Computed values

| Formula | Symmetry | Method | Result |
|---|---|---|---|
| distrontium nitride | R-3m | PET-MAD-S 1.6 (machine-learned potential) | volume of the unit cell (hexagonal axes) 263.4 Å³; number of formula units Z 3 |
| CaIrO3-type Ga2O3 | Cmcm | SevenNet-0+D3(BJ) (machine-learned potential) | volume of the unit cell (Z = 4) 187.9 Å³ |
| GeSiO4 | P21/c | MACE-MPA-0 (machine-learned potential) | volume of the unit cell 106.4 Å³; number of atoms in the cell 12 |
| cubic perovskite lead titanium oxide | - | DFT-r2SCAN | volume of the unit cell 61.14 Å³; number of formula units Z 1 |
| Ga5AlP6 | Cm | DFT-PBE | volume of the unit cell (24 atoms) 511.1 Å³ |
| strontium mononitride | C2/m | DFT-r2SCAN | volume of the unit cell (16 atoms) 344.3 Å³ |
| gamma-Nb4N3 | - | PET-OMat-S (machine-learned potential) | volume of the unit cell 170.9 Å³; number of formula units Z 2 |
| Ta4Nb3Mo2 | P-1 | DFT-r2SCAN | volume of the unit cell (18 atoms) 313.4 Å³ |